{"formula": "Bi2CdSe4", "sg": "R-3m", "case": "(0001) surface", "xc": "r2SCAN+D4", "VBM depth below vacuum [eV]": 6.01}
{"formula": "C5H6N2O4", "sg": "P-1", "case": "+2% biaxial strain parallel to (010)", "xc": "HSE06+D3", "lattice parameter along the a axis [Å]": 3.724, "cell parameter along the b axis [Å]": 9.727, "c-axis lattice parameter [Å]": 10.39, "volumetric mass density [g/cm^3]": 1.589, "average nearest-neighbor distance [Å]": 1.105, "shortest bond length from O to its first coordination sphere [Å]": 0.989}
{"formula": "Sc4GaC2Sb", "sg": "P-6m2", "xc": "HSE06", "calculated band gap [eV]": 0.00}
{"formula": "15R-carborundum", "sg": "R3m", "case": "+1.6% biaxial strain in (11-20), no Poisson relaxation", "xc": "Tersoff (force field)", "lowest optical-branch frequency at the BZ center (negative for an imaginary mode) [1/cm]": 191.7}
{"formula": "Ta2Pt3Se8", "sg": "Pbam", "case": "Pt vacancy, Wyckoff position 2a at (0, 0, 0), chemical potentials most favourable to the defect", "xc": "r2SCAN with HSE06 band edges", "remark": "further charges may be stable", "formation energy with the Fermi level at midgap [eV]": 1.15}
{"formula": "GaSbS3", "sg": "Pnma", "xc": "r2SCAN and r2SCAN+rVV10", "optical permittivity ε_opt": 8.02, "lattice contribution to the static dielectric constant": 26.2, "optical refractive index": 2.83, "n_max − n_min": 0.561, "reflectance in the transparent region below the gap": 0.228, "high-frequency polarizability α∞ [Å³ per formula unit]": 19.0}
{"formula": "Pnma HfSi(001) on Fm-3m LiH(100)", "xc": "r2SCAN+rVV10 with HSE06 band edges", "remark": "this method failed a lab check: a barrier's change between two metals on one substrate", "Schottky barrier height for electrons [eV]": 1.41, "Schottky barrier height for holes [eV]": 2.56}
{"formula": "La2FeGa6", "sg": "Fm-3m", "xc": "GGA-PBEsol", "G-modulus [GPa]": 45, "modulus of elasticity [GPa]": 115}
{"formula": "Fe3Si2", "sg": "R-3m", "xc": "GGA-PBEsol", "net magnetic moment μ [Bohr magnetons per atom]": 0.92}
{"formula": "Pt2AlO6", "sg": "Pnnm", "xc": "r²SCAN", "elastic stiffness constant C11 [GPa]": 177, "elastic stiffness constant C12 [GPa]": 120, "elastic stiffness constant C13 [GPa]": 159, "elastic stiffness constant C22 [GPa]": 416, "elastic stiffness constant C23 [GPa]": 160, "elastic stiffness constant C33 [GPa]": 385}
{"formula": "C14H14S2", "sg": "P21/c", "xc": "r2SCAN+rVV10", "electron occupation of the 2p subshell per carbon atom": 3.1, "electron occupation of the 1s subshell per hydrogen atom": 0.7, "centroid of the occupied H 1s PDOS (E_VBM = 0) [eV]": -6.05, "electron occupation of the 3p subshell per sulfur atom": 4.1, "centroid of the occupied S 3p PDOS (E_VBM = 0) [eV]": -3.08}
{"formula": "scheelite-type LuVO4", "sg": "I41/a", "case": "at 300 K", "xc": "r²SCAN", "cubic-to-harmonic force ratio in percent at classical thermal displacements": 14, "Γ_4ph as a percentage of Γ_total for heat-carrying phonons": 3, "percentage of lattice thermal conductivity from wave-like tunnelling": 6}
{"formula": "junction between In0.375Al0.625N and AlN, pseudomorphic on GaN(0001)", "xc": "HSE06 + spin-orbit coupling", "conduction band lineup (second layer measured from the first layer) [eV]": 1.765, "calculated bandgap of the first layer [eV]": 2.795, "calculated bandgap of the second layer [eV]": 5.080}
{"formula": "Na2AuSb", "sg": "Cmcm", "xc": "r2SCAN+rVV10", "minimum Au–Sb interatomic distance [Å]": 2.67, "minimum Na–Sb interatomic distance [Å]": 3.12}
{"formula": "VSSe", "sg": "Cm", "xc": "rev-vdW-DF2", "volume [Å³ per atom]": 18.4}
{"formula": "Rb3Li2PuF9", "sg": "P-3m1", "xc": "r²SCAN", "electron density-of-states effective mass [m0]": 18, "electron effective density of states (Nc) at 300 K [per cm³]": 1.9e+21, "energy offset of the next same-spin conduction band [eV]": 0.58, "energy offset to the CBM of the other spin channel [eV]": 0.97, "mdh* [m0]": 24, "effective density of states in the valence band at 300 K [per cm³]": 3e+21}
{"formula": "Rb2PdGeO4", "sg": "P42/n", "xc": "r²SCAN", "ΔHf [eV per atom]": -1.49}
{"formula": "MgVSiO4", "sg": "P4122", "xc": "r2SCAN+U", "G-modulus [GPa]": 116, "modulus of elasticity [GPa]": 292}
{"formula": "rock-salt CaS", "sg": "Fm-3m", "case": "La on Ca's site, in the growth that favours it most", "xc": "r2SCAN with HSE06 band edges", "defect formation energy at the valence band maximum (q = +1) [eV]": -2.52, "defect formation energy at the valence band maximum (q = 0) [eV]": 0.84}
{"formula": "Sc3Au2Ag", "sg": "P4/mmm", "xc": "r²SCAN", "volume [Å³ per atom]": 19.6}
{"formula": "BPSe4", "sg": "I222", "xc": "r2SCAN+rVV10", "hole effective mass along [100] [m0]": 0.86, "hole effective mass along the c axis [m0]": 1.6, "hole effective mass along [010] [m0]": 1.9}
{"formula": "LaInSn2Cl8", "sg": "P-1", "xc": "r2SCAN+rVV10", "convex hull distance ΔE_hull [meV per atom]": 98, "E_coh [eV per atom]": 3.68, "volumetric mass density [g/cm^3]": 3.47, "formation energy E_f calculated with spin–orbit coupling (SOC) [eV per atom]": -1.645}
{"formula": "Rb3Y3NpTe8", "sg": "R-3m", "xc": "r2SCAN+rVV10", "E_coh [eV per atom]": 4.22, "volumetric mass density [g/cm^3]": 5.08, "formation energy E_f calculated with spin–orbit coupling (SOC) [eV per atom]": -1.525}
{"formula": "orthorhombic rhenium(VI) fluoride", "xc": "r2SCAN+rVV10", "convex hull distance ΔE_hull [meV per atom]": 0.0, "E_coh [eV per atom]": 4.26, "volumetric mass density [g/cm^3]": 5.34, "formation energy E_f calculated with spin–orbit coupling (SOC) [eV per atom]": -2.353, "expt.": "ReF6 (cubic, Im-3m): density = 4.06 g/cm³ (crystalline solid)"}
{"formula": "NbFe2", "sg": "Fd-3m", "xc": "r²SCAN", "magnetic moment at the Nb site [Bohr magnetons]": -0.21, "magnetic moment at the Fe site [Bohr magnetons]": 2.50}
{"formula": "NbCoRuZn", "sg": "F-43m", "xc": "r²SCAN", "net magnetic moment μ [Bohr magnetons per atom]": 0.00}
{"formula": "MgNb2Ni3", "sg": "P4/mmm", "case": "-0.8% biaxial strain in the (001) plane", "xc": "PET-OMAD-S (machine-learned potential)", "volume [Å³ per atom]": 13.7}
{"formula": "Hf4PdGa", "sg": "I422", "xc": "r²SCAN", "L*": 79, "CIELAB a*": 2, "color parameter b*": 9, "CIELAB chroma C*": 9}
{"formula": "In6N4PAs", "sg": "P3m1", "xc": "HSE06", "calculated band gap [eV]": 0.00}
{"formula": "indium orthotantalate", "sg": "C2/m", "case": "at a temperature of 600 K", "xc": "r²SCAN", "κL [W m-1 K-1]": 3.5, "kL (no isotope scattering) [W m-1 K-1]": 3.5, "κph with boundary scattering for 100 nm grains [W m-1 K-1]": 2.8, "lattice contribution to the thermal diffusivity [mm²/s]": 1.3, "constant-volume volumetric heat capacity ρc_v [MJ/(m³ K)]": 2.68, "heat-capacity-weighted anharmonic phonon linewidth as a percentage of frequency": 5.1}
{"formula": "Sc3InN4", "sg": "Cmmm", "case": "+1.5% biaxial strain parallel to (001)", "xc": "GGA-PBEsol", "volume [Å³ per atom]": 11.8}
{"formula": "Ta4PtSi", "sg": "P4/mcc", "xc": "r²SCAN", "incompressibility [GPa]": 233}